Computed values

* Fm-3m Ag (111)/Cmc21 K2Se3 (110) stack: r2SCAN+rVV10 (remark: this method failed a lab check: work of separation) work of separation W_sep 0.56 J m-2
* Fm-3m RbF (100)/C2/m Lu2Si2O7 (110) stack: r2SCAN+rVV10 work of separation W_sep 0.82 J m-2, shortest distance across the interface 2.14 Å, interfacial dipole -2.84 eV
* Fm-3m HfC(100) on C2/m TaTe2(20-1): r2SCAN+rVV10 work of separation W_sep 0.74 J m-2, shortest distance across the interface 2.94 Å, Φ(HfC) − Φ(TaTe2) -0.83 eV
* P3121 Se (10-10)/Pmc21 InGaN2 (010) [wurtzite (10-10)] stack: r2SCAN+rVV10 work of separation W_sep 1.09 J m-2, shortest distance across the interface 1.88 Å, interfacial dipole 0.675 eV
* Pmmn CuTe(001) on I4/mcm Mo2B(001): r2SCAN+rVV10 work of separation W_sep 2.59 J m-2, shortest distance across the interface 2.67 Å, Φ(CuTe) − Φ(Mo2B) -0.18 eV
* I-42d AgAlTe2 (101)/Pnma GeSe (001) stack: r2SCAN+rVV10 work of separation W_sep 0.307 J m-2, shortest distance across the interface 2.54 Å, interfacial dipole 0.164 eV
* Pnma Sb2Se3 (101)/I4/mmm Bi2O2Se (103) stack: r2SCAN+rVV10 work of separation W_sep 0.49 J m-2, shortest distance across the interface 2.70 Å, interfacial dipole 0.56 eV
* I-42d CuAlTe2 (001)/I-42d MgGeAs2 (001) stack, fit 2: r2SCAN+rVV10 ideal work of separation 2.00 J m-2, minimum film–substrate interatomic distance 2.35 Å
* Bi(0001) on YTaO4(010) (M′-fergusonite structure): r2SCAN+rVV10 (remark: this method failed a lab check: a work of adhesion's change between two substrates) work of separation W_sep 0.35 J m-2, metal–substrate work of adhesion W_a (not exceeding 2σ_metal) 0.35 J m-2, Young's contact angle 83 deg
* Cmcm CaTi2O4 (001)/Fm-3m TaN (100) stack: r2SCAN+rVV10 work of separation W_sep 2.05 J m-2, shortest distance across the interface 2.13 Å, Φ(CaTi2O4) − Φ(TaN) -0.282 eV
* P2/c ZnWO4 (010)/I-42d CuGaSe2 (101) stack: r2SCAN+rVV10 work of separation W_sep 0.482 J m-2, shortest distance across the interface 1.97 Å, interfacial dipole 0.0295 eV
* F-43m CuI (110)/I-42d CuGaS2 (110) stack: r2SCAN+rVV10 work of separation W_sep 0.309 J m-2, shortest distance across the interface 2.20 Å, interfacial dipole -0.460 eV
* P213 CoSi(100) on P212121 BaSiO3(001): r2SCAN+rVV10 (remark: this method failed a lab check: work of separation) work of separation W_sep 0.83 J m-2
* P21/m TiS3 (001)/Imma NiFe2O4 (100) [spinel (110)] stack: r2SCAN+rVV10 work of separation W_sep 0.44 J m-2, shortest distance across the interface 2.56 Å, interfacial dipole -0.50 eV
* I4/mcm Ta2B (101)/P-4m2 Ga2AsP (100) [zincblende (110)] stack: r2SCAN+rVV10 (remark: this method failed a lab check: work of separation) work of separation W_sep 3.37 J m-2
* R-3m MoB2 (01-12)/Pm-3m BaSnO3 (100) stack: r2SCAN+rVV10 (remark: this method failed a lab check: work of separation) work of separation W_sep 2.63 J m-2
* R-3m Ca2AsI (10-11)/I-42d ZnSnP2 (110) stack: r2SCAN+rVV10 work of separation W_sep 0.66 J m-2, shortest distance across the interface 2.34 Å, interfacial dipole -1.37 eV
* Cmc21 Si2N2O (110)/R-3c ScBO3 (10-11) stack: r2SCAN+rVV10 work of separation W_sep 2.06 J m-2, shortest distance across the interface 1.61 Å, interfacial dipole 0.99 eV
* Pnma LaCrO3 (001)/F-43m AlP (110) stack: r2SCAN+rVV10 work of separation W_sep 1.93 J m-2, shortest distance across the interface 1.80 Å, interfacial dipole -1.64 eV
* P21/m Nb2Se3 (10-1)/Fm-3m BaF2 (110) stack: r2SCAN+rVV10 (remark: this method failed a lab check: work of separation) work of separation W_sep 0.395 J m-2
* Im-3m Mo (110)/P63/mmc WS2 (0001) stack: r2SCAN+rVV10 (remark: this method failed a lab check: work of separation) work of separation W_sep 1.42 J m-2
* Fm-3m SrO (100)/I-4 ZnGa2S4 (100) stack: r2SCAN+rVV10 work of separation W_sep 0.312 J m-2, shortest distance across the interface 3.20 Å, interfacial dipole -0.625 eV
* C2/c SrGa4O7 (100)/Pnnm RuAs2 (010) stack: r2SCAN+rVV10 work of separation W_sep 1.38 J m-2, shortest distance across the interface 1.90 Å, interfacial dipole 0.15 eV
* Im-3m Li(110) on P-62m Pd2Si(10-10): r2SCAN+rVV10 work of separation W_sep 2.29 J m-2, shortest distance across the interface 2.55 Å, Φ(Li) − Φ(Pd2Si) -1.46 eV
* F-43m GaN (110)/Fm-3m KF (100) stack: r2SCAN+rVV10 work of separation W_sep 0.548 J m-2, shortest distance across the interface 1.90 Å, interfacial dipole 2.64 eV
* P63/mmc BN (0001)/I-42d CuGaSe2 (110) stack, fit 3: r2SCAN+rVV10 work of separation W_sep 0.250 J m-2, shortest distance across the interface 3.28 Å, interfacial dipole -0.116 eV
* Cmcm BaPd (010)/Fm-3m TaC (100) stack: r2SCAN+rVV10 work of separation W_sep 0.914 J m-2, shortest distance across the interface 3.03 Å, Φ(BaPd) − Φ(TaC) -1.40 eV
* P-3m1 CaMg2As2 (0001)/Fm-3m ScN (100) stack: r2SCAN+rVV10 work of separation W_sep 0.79 J m-2, shortest distance across the interface 2.20 Å, interfacial dipole 0.42 eV
* K (110)/rock salt-type TiN (110) interface: r2SCAN+rVV10 work of separation W_sep 1.02 J m-2, metal–substrate work of adhesion W_a (not exceeding 2σ_metal) 0.265 J m-2, Young's contact angle 0 deg, equilibrium interfacial distance d_0 2.45 Å
* Pm-3m LaMg (100)/Fm-3m BaS (100) stack: r2SCAN+rVV10 (remark: this method failed a lab check: work of separation) work of separation W_sep 0.73 J m-2
* P4/nmm Ba2OTe (001)/Fm-3m GeTe (110) stack: r2SCAN+rVV10 work of separation W_sep 0.369 J m-2, shortest distance across the interface 2.86 Å, interfacial dipole -0.930 eV
* P63/mmc NbSe2(0001) on Pm-3m LaB6(111): r2SCAN+rVV10 work of separation W_sep 0.86 J m-2, shortest distance across the interface 2.33 Å, Φ(NbSe2) − Φ(LaB6) 1.82 eV